First-principles data

When Cd5Hg2S6Se [R3m] is calculated with PBEsol, the cell volume (hexagonal axes, 42 atoms) is 1070 Å³ and the volume per atom is 25.49 Å³.
When Mn3CoIr2Si6 [C2/m] is calculated with MACE-MPA-0 (machine-learned potential), the cell volume (24 atoms) is 273.4 Å³.
When BaVSbO6 [P312] is calculated with PET-OMAD-S (machine-learned potential), the cell volume is 133.0 Å³, the number of formula units Z is 1 and the volume per atom is 14.78 Å³.
When Rb2W4O13 [P6] is calculated with r2SCAN, the cell volume (Z = 3) is 844.7 Å³.